PET-OMAD-S (machine-learned potential) predicts that AgIn in C2/m (remark: doubtful: it relaxed to a cell whose proportions differ from the given one's by over 8%) has a unit cell volume of 79.50 Å³ and a number of formula units Z of 2.
r2SCAN predicts that Hf2As3S in P4mm has a unit cell volume of 111.0 Å³ and a number of atoms in the cell of 6.
PBEsol predicts that InGa3Al2As6 in P3m1 has a volume of the conventional unit cell of 283.6 Å³ and a number of atoms in the cell of 12.
PBEsol predicts that Cd3SbBrCl2 in Pm has a cell volume (Z = 1) of 231.5 Å³ and a volume per atom of 33.07 Å³.
AM05 gives VNbCO in P3m1 a unit-cell volume (4 atoms) of 39.34 Å³.
PBEsol predicts that HfNb2N3 in P-3m1 has a volume of the conventional unit cell (6 atoms) of 64.56 Å³.
PET-MAD-S 1.6 (machine-learned potential) predicts that ScTa2Ga4 in I4/mmm has a cell volume of 239.2 Å³ and a number of formula units Z of 2.
r2SCAN predicts that magnesium tetrahydroborate in P42nm has a volume of the unit cell of 188.1 Å³ and a number of atoms in the cell of 22.
r²SCAN+rVV10 predicts that Cu2PdTe6 in P21/c has a conventional cell volume (36 atoms) of 867.6 Å³.
SevenNet-l3i5 (machine-learned potential) gives thallium(I) triiodide in Pnma a conventional cell volume of 704.1 Å³, a number of formula units Z of 4 and a volume per atom of 44.01 Å³.
r²SCANh predicts that osmium digermanide in C2/m has a unit cell volume of 186.4 Å³, a number of formula units Z of 4 and a volume per atom of 15.53 Å³.
r2SCAN predicts that magnesium fluorozirconate in C2/m (remark: doubtful: the cell's symmetry or starting geometry may have kept it from a lower structure) has a unit cell volume of 253.8 Å³ and a number of formula units Z of 2.
r²SCAN+U gives ScCrTeO6 in P-31c a conventional cell volume of 201.4 Å³ and a number of atoms in the cell of 18.
r²SCAN+rVV10 predicts that K3Y3PuS8 in R-3m has a volume of the conventional unit cell (hexagonal axes, Z = 3) of 1224 Å³.
r²SCAN+rVV10 predicts that Na2PtH6 in Fm-3m has a unit cell volume of 374.4 Å³ and a number of formula units Z of 4.
EAM (force field) predicts that NiCuAl in Cm (remark: doubtful: it relaxed to a cell whose proportions differ from the given one's by over 8%) has a cell volume V of 158.4 Å³ and a number of atoms in the cell of 12.
HSE06 predicts that HgBe3S2Te2 in P3m1 has a cell volume V of 191.4 Å³ and a number of formula units Z of 1.
PBE gives LiNbOH3 in P-1 a conventional cell volume (12 atoms) of 124.5 Å³ and a volume per atom of 10.38 Å³.
PBEsol gives TlInS2-II in R-3m a volume of the unit cell (hexagonal axes) of 279.6 Å³ and a number of formula units Z of 3.
PBEsol predicts that ordered InGa0.5Al0.5O3 in R3 has a volume of the conventional unit cell (hexagonal axes, 30 atoms) of 326.0 Å³.
r2SCAN gives Ba4MgSnNb2O12 in R-3m a conventional cell volume (hexagonal axes, 60 atoms) of 828.6 Å³.
r²SCAN+rVV10 gives Ga2GeAs2 in R3m a cell volume V (hexagonal axes, 30 atoms) of 676.8 Å³ and a volume per atom of 22.56 Å³.
r2SCAN predicts that ZrV3C4 in R-3m has a unit cell volume (hexagonal axes) of 238.0 Å³, a number of formula units Z of 3 and a volume per atom of 9.916 Å³.
PBEsol predicts that VSnO4 in Cmmm has a conventional cell volume (Z = 2) of 131.5 Å³.